Compound, Symmetry, Theory, Total magnetic moment per atom [μ_B/atom]
Ca3MgP, "P21/m, #11", r²SCAN+rVV10, 0.08